SrBiFeTiO6 (space group #7) | r²SCAN+U | calculated bandgap energy 2.6 eV
magnesium vanadium oxide MgV2O6 (space group #12), (010) plane strained biaxially by -2.4%, remaining dimensions unchanged | r²SCANh | calculated bandgap energy 4.0 eV
scandium silver arsenide ScAgAs2 (space group #129), (101) face, d_slab = 10.7 Å | LDA | calculated bandgap energy 0.0 eV
Cu2SiSe4(101) surface (space group #121), d_slab = 14.2 Å | HSE06 | calculated bandgap energy 0.0 eV
CsCuS6 (space group P-1) | r²SCAN0 | calculated bandgap energy 3.0 eV; vs expt.: band gap = 2.2 eV
Y3Fe7Ni2 (space group R-3m) | r2SCAN | calculated bandgap energy 0.0 eV
CoCm2(SO4)2(TeO3)2 (space group #2) | HSE06 | calculated bandgap energy 4.7 eV
europium sulfide Eu3S4 (space group #220) | r²SCAN0 | calculated bandgap energy 0.3 eV; vs expt.: optical gap = 1.7 eV (Th3P4 type, optical absorption edge)
Sr2AsI (space group #166), -1.5% [1-100] uniaxial strain | HSE06 | calculated bandgap energy 2.1 eV
NaCuSbTe3 (space group #11) | r²SCAN+rVV10 | calculated bandgap energy 0.0 eV
BeZn3Se2Te2 (space group #25), at p = 1.5 GPa | HISS+SOC | calculated bandgap energy 2.6 eV
Cs2IrCl4Br2(100) surface (space group #139), d_slab = 11.1 Å | HSE06 (remark: doubtful: the cells may be in different spin or electronic states, so their differences needn't come from the stated change) | calculated bandgap energy 1.0 eV
LaNiGe3 (space group I4mm), (100) surface, 6.6 Å film | HISS | calculated bandgap energy 0.0 eV
NaGaSb4 (space group F222) | HSE06 | calculated bandgap energy 1.0 eV
Fr3VOF5 (space group #107) | HSE06 | calculated bandgap energy 4.1 eV
V6CrOs4Ru intermetallic (space group #44) | HSE06 | calculated bandgap energy 0.0 eV